First-principles data

formula; space group; method; result
Y₂NdLi₃Se₆; C2/m, No. 12; DFT (r2SCAN); "conduction-band density-of-states effective mass 1.2 m₀; conduction band effective density of states Nc at 300 K 3.2e+19 cm^-3; CB1–CB2 separation 0.42 eV; hole effective mass 0.77 m₀; hole DOS effective mass 1.9 m₀; effective density of states in the valence band at 300 K 6.4e+19 cm^-3"
CdBaPF; P4/nmm, No. 129; DFT (r2SCAN); "conduction-band density-of-states effective mass 0.39 m₀; conduction band effective density of states Nc at 300 K 6.2e+18 cm^-3; CB1–CB2 separation 0.50 eV; hole effective mass 0.63 m₀; hole DOS effective mass 2.9 m₀; effective density of states in the valence band at 300 K 1.2e+20 cm^-3"
C12H11ClN2O8; C2/c; r2SCAN+rVV10; "conduction-band density-of-states effective mass 4.5 m₀; conduction band effective density of states Nc at 300 K 2.4e+20 cm^-3; CB1–CB2 separation 0.05 eV; hole DOS effective mass 32 m₀; effective density of states in the valence band at 300 K 4.5e+21 cm^-3; E(VB) − E(VB−1) 0.00 eV"
C₂₄H₁₂Br₂F₈N₆O₂; P1̄, No. 2; r2SCAN+rVV10; "conduction-band density-of-states effective mass 14 m₀; conduction band effective density of states Nc at 300 K 1.3e+21 cm^-3; CB1–CB2 separation 1.05 eV; hole effective mass 13 m₀; hole DOS effective mass 12 m₀; effective density of states in the valence band at 300 K 1.1e+21 cm^-3"
V₅CrO₁₂; C2, No. 5; r2SCAN+U; "conduction-band density-of-states effective mass 1.2 m₀; conduction band effective density of states Nc at 300 K 3.2e+19 cm^-3; separation between the lowest conduction band and the next one of the same spin 0.29 eV; energy separation to the opposite-spin conduction band minimum 0.70 eV; hole effective mass 13 m₀; hole DOS effective mass 12 m₀"
KCsPo; P4/nmm, No. 129; r2SCAN+rVV10; "conduction-band density-of-states effective mass 0.24 m₀; conduction band effective density of states Nc at 300 K 2.9e+18 cm^-3; CB1–CB2 separation 0.96 eV; hole effective mass 2.0 m₀; hole DOS effective mass 4.2 m₀; effective density of states in the valence band at 300 K 2.1e+20 cm^-3"
NpGaBa₂O₆; Fm3̄m, No. 225; DFT (r2SCAN); "conduction-band density-of-states effective mass 2.2 m₀; conduction band effective density of states Nc at 300 K 8.3e+19 cm^-3; separation between the lowest conduction band and the next one of the same spin 0.24 eV; energy separation to the opposite-spin conduction band minimum 0.77 eV; hole effective mass 3.3 m₀; hole DOS effective mass 1.9 m₀"
KOsONCl5; P21/m; r2SCAN+rVV10; "conduction-band density-of-states effective mass 22 m₀; conduction band effective density of states Nc at 300 K 2.6e+21 cm^-3; separation between the lowest conduction band and the next one of the same spin 0.00 eV; hole effective mass 5.6 m₀; in-plane mh* 3.8 m₀; hole DOS effective mass 9.2 m₀"
NbRhBa₂O₆; Fm3̄m, No. 225; DFT (r2SCAN); "conduction-band density-of-states effective mass 3.9 m₀; conduction band effective density of states Nc at 300 K 1.9e+20 cm^-3; CB1–CB2 separation 0.00 eV; hole effective mass 2.4 m₀; hole DOS effective mass 12 m₀; effective density of states in the valence band at 300 K 1e+21 cm^-3"
IrTe2Cl; R3m; r2SCAN+rVV10; "conduction-band density-of-states effective mass 4.0 m₀; conduction band effective density of states Nc at 300 K 2e+20 cm^-3; CB1–CB2 separation 1.38 eV; hole effective mass 1.8 m₀; hole DOS effective mass 3.2 m₀; effective density of states in the valence band at 300 K 1.5e+20 cm^-3"
U₂BiCs₃S₉; P3̄m1, No. 164; r2SCAN+rVV10; "conduction-band density-of-states effective mass 27 m₀; conduction band effective density of states Nc at 300 K 3.5e+21 cm^-3; CB1–CB2 separation 0.00 eV; hole effective mass 0.74 m₀; hole DOS effective mass 3.5 m₀; effective density of states in the valence band at 300 K 1.6e+20 cm^-3"
La₂BaTe₄; Pnma, No. 62; r2SCAN+rVV10; "conduction-band density-of-states effective mass 0.56 m₀; conduction band effective density of states Nc at 300 K 1e+19 cm^-3; CB1–CB2 separation 0.21 eV; hole effective mass 0.69 m₀; hole DOS effective mass 0.73 m₀; effective density of states in the valence band at 300 K 1.6e+19 cm^-3"